Calculated properties

When rhombohedral Pr2NiCoO6 in R-3 is calculated with r2SCAN+U (remark: 4f levels left out), the formation energy relative to the convex hull is 0.0 meV atom⁻¹, the calculated density is 7.30 g/cm^3 and the net moment of the non-4f electrons is 3 μB per formula unit.
We ran DFT (PBEsol) on tetragonal Ba2TiPbO6 in P4/mmm and found that its computed energy gap is 0.16 eV.
We ran HSE06 + SOC on the In0.1875Al0.0625Ga0.75N/In0.25Al0.1875Ga0.5625N interface, pseudomorphic on In0.375Ga0.625N(10−10) and found that its ΔEc (In0.25Al0.1875Ga0.5625N relative to In0.1875Al0.0625Ga0.75N) is 0.0352 eV, its computed band gap of In0.1875Al0.0625Ga0.75N is 2.27 eV and its computed band gap of In0.25Al0.1875Ga0.5625N is 2.36 eV.
When tetragonal Sr2IrPdN in P4/mmm is calculated with r2SCAN meta-GGA, the reflection dip wavelength λ_dip is 580 nm and the reflectance at the dip is 48 %.
We ran r2SCAN meta-GGA on KAgY2F8 in Pmmm and found that its nearest-neighbour Y–F distance is 2.29 Å, its nearest-neighbour Ag–F distance is 2.56 Å and its nearest-neighbour K–F distance is 2.60 Å.
We ran TM on YLuV2Se8 in I-4 (+0.75% biaxial strain in the (001) plane) and found that its average volume per atom is 24.5 Å3/atom.
When interstitial iron (Fe_i) in cubic magnesium oxide in Fm-3m is calculated with r2SCAN with HSE06 band edges (remark: further charges may be stable), the luminescence band width at 300 K for capture of a hole by the defect with charge +1 is 0.79 eV.
When Zr2ReTe6 in C2/m is calculated with rev-vdW-DF2, the average distance from the Re site to its 6 nearest neighbors is 2.779 Å.
We ran r2SCAN meta-GGA on cubic Ba2BiIrO6 in Fm-3m and found that its Curie temp. is 184 K, its mean-field transition temperature TMF is 242 K, its paramagnetic Curie–Weiss temperature is 242 K and its magnon bandwidth is 94 meV.
We ran r2SCAN+rVV10 on ML MoSi2N4 in contact with TiN(110) and found that its unrelaxed work of adhesion is 0.751 J/m², its vertical distance between the monolayer and the surface is 2.65 Å, its work function Φ of the contact is 3.08 eV and its change in vacuum level upon adsorption of the 2D material is 0.330 eV.
When orthorhombic Ca3ZnGa in Cmcm is calculated with r2SCAN meta-GGA, the main component Vzz of the EFG tensor at Zn is -0.58 ×10²¹ V/m², the electric field gradient asymmetry η at the zinc nucleus is 0.05, the abs(CQ) for Zn is 1.71 MHz, the highest Zn NQR frequency is 0.513 MHz, the main component Vzz of the EFG tensor at Ga is 0.70 ×10²¹ V/m² and the electric field gradient asymmetry η at the gallium nucleus is 0.27.
We ran r2SCAN meta-GGA on TaTi2 in Fd-3m and found that its elastic tensor component C44 is 5.77 GPa, its largest atomic spin magnetic moment is 0.765 μB, its Poisson's ratio (Voigt–Reuss–Hill average) is 0.456, its polycrystalline longitudinal elastic wave velocity vl is 4.205 km/s, its speed of sound (shear waves, polycrystal) is 1.194 km/s and its Debye temperature derived from elastic moduli is 156.5 K.
When a pair made of an arsenic-on-germanium substitution and a germanium-site vacancy (As_Ge–V_Ge) in argutite (germanium dioxide) is calculated with r2SCAN meta-GGA (remark: the host may rearrange around As_Ge–v_Ge(0); As_Ge–v_Ge can rearrange into a lower defect), the E(0/2−) - E_VBM is 0.46 eV.
When hexagonal AlO(NO3) in P63 is calculated with r2SCAN+rVV10, the calculated density is 2.15 g/cm^3, the energy relative to the most stable decomposition products is 71 meV atom⁻¹ and the atomization energy per atom is 4.78 eV per atom.
When a zirconium-on-scandium substitution (Zr_Sc) in monoclinic ordered Sc0.25Al0.75N in Cm is calculated with r2SCAN with HSE06 band edges (remark: further charges may be stable), the luminescence band width at 300 K for capture of a hole by the defect with charge 0 is 0.60 eV.
When tetragonal ordered HgTe0.5Se0.5 in I-42d is calculated with r2SCAN+rVV10, the Hg 5d partial density of states at the Fermi level per eV per Hg atom is 0.001, the Te 5s partial density of states at the Fermi level per eV per Te atom is 0.00, the Te 5p partial density of states at the Fermi level per eV per Te atom is 0.011 and the Se 4p partial density of states at the Fermi level per eV per Se atom is 0.009.
When HfSnS3Te in P3m1 is calculated with rVV10, the DOS near EF (about ±0.2 eV) is 0.374 states/eV per atom, the VRH shear modulus G is 13.34 GPa, the VRH-averaged elastic modulus E is 35.33 GPa, the elastic tensor component C11 is 92.00 GPa, the elastic tensor component C12 is 32.80 GPa and the elastic tensor component C13 is 14.41 GPa.
When trigonal SrInBi in P3m1 is calculated with r2SCAN+rVV10, the effective mass of electrons is 0.26 m_e.
We ran r2SCAN+rVV10 with HSE06 band edges on a nitrogen-on-oxygen substitution (N_O) in monoclinic C12H10MgO5S in C2/c (Wyckoff position 8f (0.02, 0.24, 0.97)) and found that its unpaired electron number in the q = 0 state is 1 and its unpaired electron number in the q = -1 state is 0.00.
When orthorhombic CdPb3Te4 in Pmm2 is calculated with DFT (PBEsol), the lowest zone-center optical phonon frequency (negative if imaginary) is 22.47 cm⁻¹.
We ran r2SCAN meta-GGA on orthorhombic La3Ga4 in Immm and found that its compression modulus is 56 GPa.
When Pt(111) on ScPO4(100) (zircon structure) is calculated with r2SCAN+rVV10 with HSE06 band edges, the φBn is 2.84 eV.
We ran r2SCAN meta-GGA on Sc5Ag4Sn in P4/mmm (on the lattice of Sc5Ag4Al) (remark: doubtful: the average over energy may be far from the value at the Fermi level itself, and can even change the other way) and found that its DOS near EF (about ±0.2 eV) is 0.772 states/eV per atom.
When Ti3VC3 in Cmcm is calculated with r2SCAN meta-GGA (remark: metallic, and in good metals electrons carry most of the heat), the bulk-to-shear modulus ratio is 1.48, the longitudinal speed of sound is 9.11 km/s, the transverse sound velocity is 5.43 km/s, the vm is 6.01 km/s, the Debye temperature TD is 801 K and the minimum lattice thermal conductivity is 2.2 W/(m·K).